Computed values

2H-moly disulfide (P6₃/mmc), Se–C complex (Se_S–C_S); HSE (remark: C_S–Se_S(-1) has its parts in two layers); binding energy (positive if they attract) (C_S(-1) + Se_S(0) → C_S–Se_S(-1)) 0.02 eV
diamond-cubic germanium (Fd-3m), C–B complex (C_Ge–B_Ge); HSE; binding energy (positive if they attract) (B_Ge(-1) + C_Ge(0) → B_Ge–C_Ge(-1)) -0.46 eV
β-gallium sesquioxide (C2/m), Zr–N complex (Zr_Ga–N_O); HSE; binding energy (positive if they attract) (Fermi level at mid-gap) 0.02 eV; binding energy (positive if they attract) (Fermi level at the conduction band's bottom) 0.40 eV; binding energy (positive if they attract) (between neutral defects) 2.11 eV
hafnium zirconate (Pc), Sr–F complex (Sr_Hf–F_O), ordered alloy; PBE0 (remark: the host may rearrange around F_O–Sr_Hf(+2); the host may rearrange around Sr_Hf(+1)); binding energy (positive if they attract) (F_O(+1) + Sr_Hf(+1) → F_O–Sr_Hf(+2)) 0.38 eV
α-gallium mononitride, Li–In complex (Liᵢ–In_Ga); HSE; binding energy (positive if they attract) (In_Ga(0) + Li_i(+1) → In_Ga–Li_i(+1)) 0.07 eV
hafnium(IV) oxide (Pca2₁), La–La complex (La_Hf–La_Hf); HSE; binding energy (positive if they attract) (Fermi level at mid-gap) -0.11 eV; binding energy (positive if they attract) (Fermi level at the conduction band's bottom) -0.11 eV; binding energy (positive if they attract) (between neutral defects) 0.43 eV
cubic gallium monoarsenide, Si–S complex (Si_Ga–S_As); HSE; binding energy (positive if they attract) (S_As(+1) + Si_Ga(+1) → S_As–Si_Ga(+2)) -0.62 eV; binding energy (positive if they attract) (S_As(+1) + Si_Ga(+1) + e⁻ → S_As–Si_Ga(+1)) -0.27 eV; binding energy (positive if they attract) (S_As(+1) + Si_Ga(+1) + 2 e⁻ → S_As–Si_Ga(0)) 0.05 eV
hexagonal boron nitride, Mg–B complex (Mg_B–B_N); PBE0; binding energy (positive if they attract) (B_N(0) + Mg_B(+1) → B_N–Mg_B(+1)) 5.01 eV; binding energy (positive if they attract) (B_N(0) + Mg_B(0) → B_N–Mg_B(0)) 3.34 eV; binding energy (positive if they attract) (B_N(0) + Mg_B(-1) → B_N–Mg_B(-1)) 2.27 eV
diamond cubic elemental silicon (Fd-3m), N–B complex (N_Si–B_Si); HSE; binding energy (positive if they attract) (Fermi level at the valence band's top) 0.55 eV; binding energy (positive if they attract) (Fermi level at mid-gap) 0.45 eV; binding energy (positive if they attract) (Fermi level at the conduction band's bottom) -0.17 eV; binding energy (positive if they attract) (between neutral defects) 1.02 eV
bixbyite diindium trioxide (Ia-3), N–Mg complex (N_O–Mg_In); PBE0 (remark: the host may rearrange around Mg_In–N_O(+4)); binding energy (positive if they attract) (Mg_In(0) + N_O(+4) → Mg_In–N_O(+4)) 2.42 eV
4H-SiC (P63mc), P on Si's site next to interstitial C; HSE; binding energy (positive if they attract) (P_Si(+1) + C_i(+2) → P_Si–C_i(+3)) -1.21 eV; binding energy (positive if they attract) (P_Si(+1) + C_i(+1) → P_Si–C_i(+2)) -0.42 eV; binding energy (positive if they attract) (P_Si(+1) + C_i(0) → P_Si–C_i(+1)) 0.41 eV; binding energy (positive if they attract) (P_Si(+1) + C_i(-1) → P_Si–C_i(0)) 1.38 eV; binding energy (positive if they attract) (P_Si(+1) + C_i(-2) → P_Si–C_i(-1)) 2.08 eV
B4 zinc monoxide, Sn–In complex (Sn_Zn–In_Zn); HSE; binding energy (positive if they attract) (Fermi level at the valence band's top) -0.87 eV; binding energy (positive if they attract) (Fermi level at mid-gap) -0.87 eV; binding energy (positive if they attract) (Fermi level at the conduction band's bottom) 0.07 eV; binding energy (positive if they attract) (between neutral defects) 0.07 eV